DFT results

Within r²SCAN, Au7Ga3Sn intermetallic [C2/m] is found to have an average Bader volume of Au of 21.4 Å³, an average Bader volume of Ga of 13.6 Å³ and an average Bader volume of Sn of 21.4 Å³.
Within G0W0@r²SCAN, OsC3O3Cl2 [P31] (start: r²SCAN) is found to have a smallest direct quasiparticle gap from G0W0 on top of r2SCAN of 6.35 eV and a difference between the direct and fundamental band gaps (G0W0 from r2SCAN) of 0.05 eV.